Crystal; Symmetry; Method; Result
3R-MoSe2; -; r²SCAN+D3(BJ); "volume of the unit cell (hexagonal axes) 184.1 Å³; number of formula units Z 3; volume per atom 20.45 Å³"
LaTiSbO6; P312; DFT (PBEsol); "volume of the unit cell 121.6 Å³; number of formula units Z 1; volume per atom 13.51 Å³"
monoclinic Mo2F5; C2/c, no. 15; DFT (PBEsol); volume of the unit cell (28 atoms) 341.9 Å³
monoclinic Hg11Cd12CoO24; C2/m, no. 12; r2SCAN meta-GGA; "volume of the unit cell 1563 Å³; number of atoms in the cell 96"
orthorhombic SrCu3O4; Cmmm, no. 65; r²SCAN+U; volume of the unit cell (Z = 2) 213.0 Å³
PbGe3; Cmcm; r2SCAN meta-GGA; "volume of the unit cell 434.6 Å³; number of formula units Z 4"
orthorhombic LaCoAgSi2; F222, no. 22; HSE06 hybrid DFT; "volume of the unit cell 369.0 Å³; number of formula units Z 4; volume per atom 18.45 Å³"
Cd2TeSe; P-4m2; DFT (PBE); "volume of the unit cell 131.7 Å³; number of formula units Z 1"